| Crystal | Symmetry | Method | Result |
|---|---|---|---|
| Mg₂Pt₃Zn | P3̄m1 | r2SCAN meta-GGA | resistivity times mean free path along worst axis 9.08 ×10⁻¹⁶ Ω m² |
| Zr₂CrPd | P4/mmm | r2SCAN meta-GGA | resistivity times mean free path along worst axis 11.2 ×10⁻¹⁶ Ω m²; spin polarisation of current 11 % |
| YMg11Ag | C2/m | r2SCAN meta-GGA | resistivity times mean free path along worst axis 21.6 ×10⁻¹⁶ Ω m² |
| Zr₂MnRu₅B₂ | P4/mbm | r2SCAN meta-GGA | resistivity times mean free path along worst axis 21.5 ×10⁻¹⁶ Ω m²; spin polarisation of current -20 % |
| HfRu₆Ga₅ | Cmmm | r2SCAN meta-GGA | resistivity times mean free path along worst axis 12.7 ×10⁻¹⁶ Ω m² |
| FeCl₄ | Cmmm | r²SCAN+U+rVV10 | resistivity times mean free path along worst axis 369 ×10⁻¹⁶ Ω m² |
| ZrTa₂Ru | Immm | r2SCAN meta-GGA | resistivity times mean free path along worst axis 21.5 ×10⁻¹⁶ Ω m² |
| Fe₄Rh | I4/mmm | r2SCAN meta-GGA | resistivity times mean free path along worst axis 14.1 ×10⁻¹⁶ Ω m²; spin polarisation of current 57 % |
| MnFeNi₁₄ | P4/mmm | r2SCAN meta-GGA | resistivity times mean free path along worst axis 8.50 ×10⁻¹⁶ Ω m²; spin polarisation of current 71 % |
| LaPd₆B | R3̄m | r2SCAN meta-GGA | resistivity times mean free path along worst axis 30.2 ×10⁻¹⁶ Ω m² |
| BaCa2Au | Cmcm | r2SCAN meta-GGA | resistivity times mean free path along worst axis 25.4 ×10⁻¹⁶ Ω m²; spin polarisation of current 7 % |
| YW₄O₁₂ | Fmmm | r²SCAN+U | resistivity times mean free path along worst axis 60.8 ×10⁻¹⁶ Ω m² |
| Mg₄RhIrGe₂ | P6̄m2 | r2SCAN meta-GGA | resistivity times mean free path along worst axis 114 ×10⁻¹⁶ Ω m² |
| NiCuBi2 | P-3m1 | r2SCAN meta-GGA | resistivity times mean free path along worst axis 17.7 ×10⁻¹⁶ Ω m² |
| Ti2P | I4/mmm | r2SCAN meta-GGA | resistivity times mean free path along worst axis 29.5 ×10⁻¹⁶ Ω m² |
| Nb₂Mo₃ | P4/mmm | r2SCAN meta-GGA | resistivity times mean free path along worst axis 8.60 ×10⁻¹⁶ Ω m² |